Simulation summary

Formula & Symmetry & Case & Theory & Remark & Result \\
\hline
Sn$_{2}$InRb & P2$_{1}$2$_{1}$2$_{1}$ & - & DFT-HSE06 & - & calculated lowest direct bandgap 0.75 eV \\
Ca2InN & Cmcm & - & DFT-r2SCAN & - & net magnetic moment μ 0.0 Bohr magnetons per atom \\
B2 AlRu & Pm$\bar{3}$m & at 5 GPa & DFT-r2SCAN & - & DOS within ~0.2 eV of E$_{F}$ 0.735 states/eV per atom; mean magnitude of the group velocity on the Fermi surface 5.950 10⁵ m/s; Drude plasma energy ħω_p averaged over directions 8.182 eV; direction-averaged resistivity scaling figure of merit (ρ$_{0λ}$) 5.460 10⁻¹⁶ Ω m² \\
delafossite RhAgO$_{2}$ & - & temperature: 300 & Boltzmann equation in r²SCAN & - & isotropic average of the lattice thermal conductivity at 300 K at the r2SCAN level 61.2 W m⁻¹ K⁻¹ \\
AlAgS$_{2}$ & P3m1 & - & the Wannier-Mott model (on r²SCAN's masses and permittivity) & - & exciton Bohr radius (Wannier-Mott model) 20.3 Å; exciton binding energy in the hydrogenic Wannier model 0.052 eV \\
CsTlMgSe2 & I-4m2 & - & HSEsol & - & calculated lowest direct bandgap 0.95 eV; mass per unit volume 5.19 g/cm^3; formation energy ΔE$_{cp}$ relative to the most competing phases 356 meV atom⁻¹ \\
BeNa$_{2}$F$_{4}$ & R$\bar{3}$ & - & r²SCAN+rVV10 & - & lowest optical phonon frequency at Γ 51 cm^-1; ω$_{max}$(Γ) with LO–TO splitting 925 cm^-1 \\
Ir$_{3}$CaB$_{2}$ & P6/mmm & - & DFT-PBE & - & mass per unit volume 13.11 g/cm^3; formation energy ΔE$_{cp}$ relative to the most competing phases 11 meV atom⁻¹; cohesive energy (E$_{coh}$) 6.64 eV atom⁻¹; Fermi-level density of states 0.17 per eV per atom \\
Tb3ZnTl2 & P-3m1 & - & a learned potential, quasi-harmonic to first order, on a structure that the potential relaxed and DFT didn't & - & orientationally averaged coefficient of linear thermal expansion α at 300 K from a machine-learned interatomic potential 13.2 10⁻⁶/K; average linear CTE (300–1000 K, MLIP) 13.4 10⁻⁶/K; MLIP-predicted mode-averaged Gruneisen parameter at T = 300 K 1.68; thermal pressure coefficient αK_T at 300 K (MLIP) 2.71 MPa/K; axial thermal expansivity along a at T = 300 K using a machine-learned force field 13.4 10⁻⁶/K; b-axis CTE at 300 K (ML potential) 13.4 10⁻⁶/K \\
SnZnSe2 & - & sheet, two layers, parallel, Se over Zn & PBE+D3 & - & interlayer binding energy of the bilayer 0.299 J m-2 \\
MgRhIn2 & Fm-3m & - & BEEF-vdW & - & mass per unit volume 7.67 g/cm^3; Fermi-level density of states 0.32 per eV per atom \\
SnGa$_{5}$Ba$_{5}$ & P$\bar{6}$m2 & - & DFT-r2SCAN & - & net magnetic moment μ 0.0 Bohr magnetons per atom \\
Ga$_{3}$InP$_{2}$Sb$_{2}$ & Fmm2 & - & DFT-PBE & doubtful: it includes the strain energy of another functional's geometry & E$_{form}$ -0.2 eV atom⁻¹ \\
BeNaH$_{3}$ & C2/m & - & DFT-HSE06 & - & net magnetic moment μ 0.0 Bohr magnetons per atom \\
MnCdCl$_{4}$ & C2/m & two-dimensional crystal, 1-layer & rev-vdW-DF2 & - & cleavage energy 0.2 J m-2 \\
InGe$_{2}$SbTe$_{5}$ & P3m1 & - & DFT (LDA) & - & calculated band gap E$_{g}$ 0.2 eV \\
Zn$_{2}$PdNi & I4/mmm & - & DFT-r2SCAN & - & atomic volume 13 A^3/atom \\
LaNaS$_{2}$ & R$\bar{3}$m & - & DD-r²SCANH with spin-orbit coupling & - & offset of the lowest direct gap above the band gap computed with DD-r²SCANH 0.44 eV \\
half-Heusler PtHfGe & - & - & HSE06@PBE & - & calculated smallest direct gap 1.982 eV \\
MoZnO$_{4}$ & P2/c & - & the Bethe-Salpeter equation (on r²SCAN's bands) & - & lowest singlet exciton binding energy from the Bethe–Salpeter equation 0.404 eV; energy offset ΔE of the lowest optically bright exciton from the lowest singlet state 0.000 meV; total oscillator strength per unit volume of the lowest-energy bright exciton 0.52 per nm³; E(S$_{1}$) − E(T$_{1}$) 108.8 meV \\
Ga$_{2}$B$_{3}$P$_{5}$O$_{20}$ & C2 & gap: HSE06, wavelength: 589, thickness: 500 & r²SCAN with independent particles and HSE06's gap, at 589 nm & - & refractive index at 589 nm (for photon energies below the direct gap) 1.57; refractive-index anisotropy Δn at 589 nm (when below the direct energy gap) 0.011 \\
InBP$_{2}$ & P3m1 & in the GaBP$_{2}$ lattice & DFT-PBE & - & lowest zone-centre optic mode frequency (negative when imaginary) -38.35 cm^-1 \\
RbBiS2 & R-3m & - & DFT-PBE & - & electron effective mass 0.25 m_0 \\
MoWS$_{4}$ & Pmmn & two-dimensional crystal, layer count 2 & MACE-MPA-0+D3(BJ) (machine-learned potential) & - & cleavage energy 0.5 J m-2 \\